DFT results

Crystal; Symmetry; Theory; Result; measured
monoclinic GaCl3; C2/m; r²SCAN+rVV10; "energy above the convex hull 0.0 meV atom⁻¹; crystal binding energy relative to isolated atoms 3.10 eV atom⁻¹; density ρ 2.57 g cm⁻³"; GaCl3 (phase not stated): cohesive energy = 2.97 eV per atom (heats of formation), density = 2.47 g/cm³ (298 K)
FeSi-type OsSi; P213; r2SCAN; "energy above the convex hull 0.0 meV atom⁻¹; crystal binding energy relative to isolated atoms 6.77 eV atom⁻¹; density ρ 13.46 g cm⁻³; ΔHf (incl. SOC) -0.336 eV atom⁻¹"; density = 13.71 g/cm³ (FeSi type), formation enthalpy = -65.2 kJ/mol, or -0.338 eV/atom (298 K)
monoclinic Cs3NaSb2; C2/c; r²SCAN+rVV10; "energy above the convex hull 38 meV atom⁻¹; crystal binding energy relative to isolated atoms 2.08 eV atom⁻¹; density ρ 4.34 g cm⁻³; ΔHf (incl. SOC) -0.570 eV atom⁻¹"; -
rhombohedral In3Ga2F9; R-3c; r2SCAN; "energy above the convex hull 67 meV atom⁻¹; crystal binding energy relative to isolated atoms 3.88 eV atom⁻¹; density ρ 4.72 g cm⁻³"; -
RbNaTlBi; R3m; r²SCAN+rVV10; "energy above the convex hull 28 meV atom⁻¹; crystal binding energy relative to isolated atoms 2.08 eV atom⁻¹; density ρ 5.74 g cm⁻³; ΔHf (incl. SOC) -0.372 eV atom⁻¹"; -
MgO; Ibam; r2SCAN; "energy above the convex hull 105 meV atom⁻¹; crystal binding energy relative to isolated atoms 5.14 eV atom⁻¹; density ρ 2.92 g cm⁻³"; "MgO (Fm-3m): cohesive energy = 1000 kJ/mol (not a direct heat of vaporisation); MgO (periclase, Fm-3m): density = 3.6 g/cm³ (298 K)"
Ca2ScPaN4; P2/m; r2SCAN; "energy above the convex hull 52 meV atom⁻¹; crystal binding energy relative to isolated atoms 5.97 eV atom⁻¹; density ρ 5.99 g cm⁻³; ΔHf (incl. SOC) -1.764 eV atom⁻¹"; -
Li4Co3Fe(PO4)4; Pm; r²SCAN+U; "energy above the convex hull 1 meV atom⁻¹; density ρ 3.72 g cm⁻³"; -
monoclinic LiAlP2Se6; C2; r²SCAN+rVV10; "energy above the convex hull 0.0 meV atom⁻¹; crystal binding energy relative to isolated atoms 3.47 eV atom⁻¹; density ρ 4.10 g cm⁻³"; -
tetragonal RbTl2VSe4; I-42m; r²SCAN+rVV10; "energy above the convex hull 6 meV atom⁻¹; crystal binding energy relative to isolated atoms 3.50 eV atom⁻¹; density ρ 5.93 g cm⁻³; ΔHf (incl. SOC) -0.808 eV atom⁻¹"; -
inverse spinel MgFe2O4; P4122; r²SCAN+U; "energy above the convex hull 0.0 meV atom⁻¹; density ρ 4.52 g cm⁻³"; MgFe2O4 (cubic, Fd-3m): density = 4.52 g/cm³
tetragonal MgGaCrO4; P4122; r²SCAN+U; "energy above the convex hull 22 meV atom⁻¹; density ρ 4.80 g cm⁻³"; -
monoclinic ZnSnSi2O6; C2/c; r2SCAN; "energy above the convex hull 86 meV atom⁻¹; crystal binding energy relative to isolated atoms 5.46 eV atom⁻¹; density ρ 4.20 g cm⁻³; ΔHf (incl. SOC) -2.343 eV atom⁻¹"; -
hexagonal CuSCN; P63mc; r2SCAN; "energy above the convex hull 286 meV atom⁻¹; crystal binding energy relative to isolated atoms 4.68 eV atom⁻¹; density ρ 2.98 g cm⁻³"; CuSCN (phase not stated): density = 2843 kg/m³ (298 K)
orthorhombic RbTaTeO6; Imma; r2SCAN; "energy above the convex hull 0.0 meV atom⁻¹; crystal binding energy relative to isolated atoms 5.26 eV atom⁻¹; density ρ 5.99 g cm⁻³; ΔHf (incl. SOC) -2.138 eV atom⁻¹"; -
Cs8O3Br2; C2/m; r²SCAN+rVV10; "energy above the convex hull 59 meV atom⁻¹; crystal binding energy relative to isolated atoms 2.79 eV atom⁻¹; density ρ 4.07 g cm⁻³"; -